DFT results

According to r²SCAN+U+rVV10, CaCoCl4 (Cmcm) has a mean Bader charge (Ca) of 1.61 e, a mean Bader charge (Co) of 1.25 e and a mean Bader charge (Cl) of -0.72 e.
According to r2SCAN, Ru$_{3}$NiAs$_{8}$ (P2/m) has an interband ε2 (3 eV) of 18 and an interband ε2 (5 eV) of 14.
At the SCAN level, L12 NbCo3 (Pm-3m) (+0.8% uniaxial strain along [001]) shows a density of states within about 0.2 eV of the Fermi level of 0.699 states/eV per atom and a mean Fermi velocity of 3.032 10⁵ m/s.
At the r2SCAN level, Sc6CP2S3 (C2/m) shows a field gradient Vzz (C) of -0.48 ×10²¹ V/m², a field gradient's asymmetry (C) of 0.06, a field gradient Vzz (P) of -0.22 ×10²¹ V/m² and a field gradient's asymmetry (P) of 0.49.
At the r²SCAN+SOC level, mobile holes (h⁺) in Bi$_{2}$Ca$_{4}$Te (I-42d) (remark: The undoped crystal's own electrons and holes change the coefficient by 10 μV/K or more up to 10¹⁸ per cm³ at 900 K, and the second set's often at heavier doping and lower temperature too. Those values hang on the gap, and on giving electrons and holes the same relaxation time. r2SCAN usually makes a gap too narrow. HSE06 gives these bands a gap of 1.19 eV) shows a highest power factor over relaxation time (300 K) of 3.0 ×10¹⁰ W/(m K² s), a highest power factor over relaxation time (600 K) of 9.3 ×10¹⁰ W/(m K² s) and a highest power factor over relaxation time (900 K) of 16 ×10¹⁰ W/(m K² s).
According to derived from AMSET without the carriers' screening of phonons (r²SCAN's bands fitted to HSE06's, with spin-orbit coupling), and from the phonons' Boltzmann equation (r²SCAN), ZnMg$_{2}$BN$_{3}$ (P6$_{3}$/mmc) has a peak figure of merit with holes at 600 K for the lattice scaled from 300 K of 0.028.
According to N12-SX, NiFeHfSi$_{2}$ (I-4m2) (-1.6% uniaxial strain along [001]) has a calculated band gap of 0.00 eV.
At the LDA level, CoTiSi (Pnma) shows a density of states within about 0.4 eV of the Fermi level of 0.766 states/eV per atom.
At the LDA level, ordered Sc$_{0.5}$In$_{0.5}$N (P3m1) (at 8 GPa) shows a calculated band gap of 1.48 eV.
According to r2SCAN, ordered Ba$_{0.8}$Ca$_{0.2}$ZrO$_{3}$ (P4/m) has a volume of 14.7 Å³ per atom.
According to r²SCAN+rVV10, SnCdTl$_{2}$S$_{4}$ (I-42m) (at 300 K) has a median speed (heat carriers along the best direction) of 2.4 km/s and a median lifetime (heat carriers along the best direction) of 1.6 ps.
At the r2SCAN level, Bi$_{5}$VTi$_{10}$ (I422) shows a largest spin moment within a sphere of 1.51 μB.
According to Boltzmann equation in r²SCAN, ZnMg$_{2}$Te$_{3}$ (Cmc2$_{1}$) (temperature: 300) has a mean lattice thermal conductivity in r2SCAN at 300 K of 9.7 W/(m K), a lattice thermal conductivity in its worst direction at 300 K by the Boltzmann equation in r2SCAN of 8.80 W/(m K), a ratio of the best direction's lattice thermal conductivity to the worst's at 300 K by the Boltzmann equation in r2SCAN of 1.21, a mean width of the phonons, as a share of their frequency, at 300 K by the Boltzmann equation in r2SCAN of 1.00 % and a share of the lattice thermal conductivity that is tunnelling between modes at 300 K by the Boltzmann equation in r2SCAN of 1.00 %.
According to r2SCAN, Au$_{6}$PdMg$_{2}$ (C2/m) has an electrons per atom (filled shells, Pd 4d) of 9.6, a band centre from the Fermi level (filled shells, Pd 4d) of -2.74 eV, an electrons per atom (filled shells, Au 5d) of 9.8 and a band centre from the Fermi level (filled shells, Au 5d) of -4.61 eV.
At the r²SCAN+rVV10 level, ordered Rb$_{0.5}$Li$_{0.5}$BiSe$_{2}$ (Cmcm) shows an energy above hull of 16 meV/atom, a cohesive energy of 3.15 eV/atom, a density of 6.08 g/cm³ and a formation energy with spin-orbit coupling of -0.785 eV/atom.
At the r2SCAN level, Co$_{4}$HfY (F-43m) shows a Curie temperature of 508 K, a mean field temperature of 820 K, a Curie Weiss temperature of 820 K and a magnon bandwidth of 626 meV.
According to r2SCAN, the (0001) face of BeCa$_{2}$Si$_{3}$ (P6/mmm) has a surface energy of 1.18 J/m².
At the r²SCAN+rVV10 level, PbO (Aem2) (remark: has imaginary modes) shows a most imaginary phonon frequency of -120 cm-1, a highest phonon frequency of 533 cm-1 and a highest longitudinal phonon frequency at gamma of 532 cm-1.
At the r2SCAN level, In$_{4}$Ir$_{4}$Sr$_{3}$ (I-43m) shows a states at Fermi level with spin-orbit coupling of 0.67 per eV per atom.
According to r²SCAN+rVV10 shifted to the HSE06 gap, MgSr$_{2}$BaBr$_{8}$ (P2/m) has an onset of direct absorption at 1 per μm of 5.31 eV, a calculated onset above band gap of 0.20 eV, an onset of direct absorption at 10 per μm of 6.16 eV, a direct absorption at 589 nm of 0.00 per μm and an efficiency of an ideal solar cell 0.5 μm thick by direct absorption of 0.0 %.
At the CHGNet 0.3.0 (machine-learned potential) level, Ni$_{2}$FeTe$_{4}$ (C2/m) (+2% biaxial strain in the (001) plane) shows a lowest optical phonon at the zone centre (negative if imaginary) of 37.43 cm⁻¹.
According to r²SCAN with HSE06 band edges, N vacancy in Sr2PO3N (Pnma) has an emission width at 300 K (hole capture at charge 0) of 0.69 eV.
According to r2SCAN, ZrSiP$_{2}$ (Pm) has a density of states within about 0.2 eV of the Fermi level of 0.033 states/eV per atom.
According to r2SCAN, a neutral vacancy on the bismuth sublattice (VBi) in Mo$_{3}$Bi$_{10}$O$_{24}$ (C2) (site 4c at 0.24 0.48 0.81, Bi-rich) has a unrelaxed formation energy of 8.06 eV and a change of net moment of 1 μB.